Computed values

r2SCAN run on La2Mn2Si2N (space group C2/m) finished: states at the Fermi level = 0.28 per eV per atom
r2SCAN run on NiSi3 (space group P21/m) finished: states at the Fermi level = 0.28 per eV per atom
r2SCAN run on Y2MnB10 (space group Pbam) finished: states at the Fermi level = 0.18 per eV per atom
r2SCAN+U run on Bi2CeO4Te (space group P4/mmm) finished: states at the Fermi level = 0.32 per eV per atom